PBEsol gives Fe8Al2Si (C2/m, No. 12) a total spin moment of 0.00 μB/formula unit.